Calculated properties

formula	symmetry	system	functional	largest ratio of power factor to scattering time at 300 K [×10¹⁰ W/(m K² s)]	largest ratio of power factor to scattering time at 600 K [×10¹⁰ W/(m K² s)]	largest ratio of power factor to scattering time at 900 K [×10¹⁰ W/(m K² s)]
AlBiAsO6	P-31c	holes	HSE06 + spin-orbit coupling	13	9.3	5.6